Computed values

We ran PET-OMat-S (machine-learned potential) on Ag₂MgMoSe₄ (I4̄, #82) (remark: not the ground state) and found that its conventional cell volume (16 atoms) is 430.1 Å³.